According to PET-MAD-S 1.6 (machine-learned potential), LaSn₂ [P-3m1] (remark: doubtful: it relaxed to a cell whose proportions differ from the given one's by over 8%) has a unit cell volume (3 atoms) of 90.68 Å³. At the r²SCAN level, CoPd [Cmmm] shows a unit cell volume (8 atoms) of 105.6 Å³. According to r2SCAN+rVV10, Ba6SnO2 [C2/m] has a unit cell volume of 737.1 Å³ and a number of formula units Z of 2. According to r²SCAN, AgCO₂ [P2₁/c] has a conventional cell volume of 194.4 Å³ and a number of atoms in the cell of 16. At the GGA-PBEsol level, Mg₂STe [R3m] shows a cell volume (hexagonal axes) of 991.0 Å³ and a number of formula units Z of 9. At the PET-OMat-S (machine-learned potential) level, GePtSiTi [P4mm] shows a cell volume (Z = 1) of 62.27 Å³. At the HSE06+D3(BJ) level, S₄Se₄VW₃ [Imm2] shows a volume of the conventional unit cell (24 atoms) of 423.8 Å³. At the r2SCAN+rVV10 level, B₄N₂PSb [Cm] shows a conventional cell volume (16 atoms) of 182.2 Å³. At the SevenNet-l3i5 (machine-learned potential) level, Ga [Cmce] shows a cell volume of 162.8 Å³, a number of atoms in the cell of 8 and a volume per atom of 20.36 Å³. At the LDA level, CSi3 [P-6m2] shows a unit cell volume of 113.9 Å³ and a number of formula units Z of 2. According to r2SCAN+rVV10, SbSi₉ [R3m] has a volume of the unit cell (hexagonal axes) of 1299 Å³ and a number of atoms in the cell of 60. According to PET-OMat-S (machine-learned potential), CaAl2C2 [P-3m1] has a conventional cell volume (Z = 1) of 65.69 Å³ and a volume per atom of 13.14 Å³. According to PET-OMat-S (machine-learned potential), C₂K₂Pd [P-3m1] has a unit-cell volume of 123.4 Å³, a number of atoms in the cell of 5 and a volume per atom of 24.68 Å³. At the GGA-PBEsol level, Ir₃Ni [I4/mmm] shows a cell volume of 105.8 Å³, a number of formula units Z of 2 and a volume per atom of 13.23 Å³. At the GGA-PBEsol level, MgO₃Zn₂ [P3m1] shows a unit cell volume of 70.84 Å³ and a number of atoms in the cell of 6. At the r²SCAN level, AlLaPt [P2₁3] shows a unit cell volume of 290.6 Å³ and a number of atoms in the cell of 12. At the GGA-PBEsol level, Cd₅SSe₃Te [R3m] shows a cell volume (hexagonal axes) of 679.6 Å³ and a number of atoms in the cell of 30. According to PET-OMat-S (machine-learned potential), NiO [P4₂/mmc] has a cell volume V of 41.92 Å³ and a number of atoms in the cell of 4. According to GGA-PBE, hexagonal Si₂V has a cell volume of 115.7 Å³ and a number of atoms in the cell of 9. According to PET-OMat-S (machine-learned potential), CsSe₃ [P-1] has a unit cell volume of 623.6 Å³ and a number of formula units Z of 4. According to r²SCAN, AgCuSn [I4/mmm] has a unit cell volume of 220.9 Å³ and a number of formula units Z of 4. According to r²SCAN, CeCu4Al2 [I4/mmm] has a unit-cell volume (14 atoms) of 212.8 Å³ and a volume per atom of 15.20 Å³. At the r²SCAN level, CsPd₃SSe₃ [P3m1] shows a cell volume (8 atoms) of 231.3 Å³. At the r²SCAN level, Ba4TlIn3Sb4 [Cm] shows a cell volume V of 917.4 Å³, a number of formula units Z of 2 and a volume per atom of 38.23 Å³.